Calculated properties

r2SCAN+rVV10 run on Si7Se2 (I-4m2) finished: ΔH_f = -0.10 eV/atom
r2SCAN run on (Fe0.25Ni0.75)2MnAl (No. 139), random solid solution finished: ΔH_f = -0.40 eV/atom
r2SCAN run on VNi4Pt4 (No. 1) finished: ΔH_f = -0.23 eV/atom
r2SCAN run on Li2Np2VS6 (No. 12) finished: ΔH_f = -1.68 eV/atom
MACE-MPA-0 (machine-learned potential) run on InSb2O4Br (No. 123) finished: ΔH_f = -1.48 eV/atom
r2SCAN run on CePd2Zn3 (No. 191) finished: ΔH_f = -0.61 eV/atom
r2SCAN+rVV10 run on SrYAgTe2S (Cmcm) finished: ΔH_f = -1.56 eV/atom
r2SCAN run on K2IrH7 (No. 15) finished: ΔH_f = -0.37 eV/atom
r2SCAN run on BaTiIr (No. 129) finished: ΔH_f = -0.54 eV/atom
r2SCAN run on Ti2Mo4ZnGeC4 (P-6m2) finished: ΔH_f = -0.41 eV/atom
r2SCAN+rVV10 run on RuSi2As4 (No. 61), spin-restricted finished: ΔH_f = -0.21 eV/atom
r2SCAN run on AgS2O6F2 (P21/c) finished: ΔH_f = -1.32 eV/atom
PBEsol run on MgSm2Y (No. 99) finished: ΔH_f = -0.03 eV/atom
r2SCANh run on ilmenite-type ZnTiO3 finished: ΔH_f = -2.69 eV/atom [observed: formation enthalpy -309.1 kcal/mol (298 K)]
HSE06 run on Rb3K9SiTe3F10 (No. 155) finished: ΔH_f = -2.38 eV/atom
MS2 run on Tl2Te (C2/c) finished: ΔH_f = -0.24 eV/atom [observed: formation enthalpy -92 kJ/mol (298 K)]
HSE06 run on MgCuInTe3 (No. 8) finished: ΔH_f = -0.61 eV/atom
PET-OMat-S (machine-learned potential) run on HfTaNb6 (No. 38) finished: ΔH_f = 0.03 eV/atom
r2SCAN run on Na7NbP4 (No. 31) finished: ΔH_f = -0.62 eV/atom
r2SCAN run on BaRu2Al9 (No. 191) finished: ΔH_f = -0.47 eV/atom
r2SCAN run on La2Ir (No. 136) finished: ΔH_f = -0.68 eV/atom
r2SCAN+rVV10 run on C6H18CoHgN4Sb2Se5 (No. 2) finished: ΔH_f = -0.21 eV/atom
LDA run on MgHF (No. 109) (remark: doubtful: it includes the strain energy of another functional's geometry) finished: ΔH_f = -2.01 eV/atom
r2SCAN+rVV10 run on C13H19NO (No. 9) finished: ΔH_f = -0.14 eV/atom
SOGGA11 run on Ga2AsSb (No. 166) finished: ΔH_f = -0.10 eV/atom
PET-OMat-S+D3(BJ) (machine-learned potential) run on SrCeN2 (No. 166) finished: ΔH_f = -1.36 eV/atom
r2SCAN run on Ni2FeS4 (Fd-3m) finished: ΔH_f = -0.52 eV/atom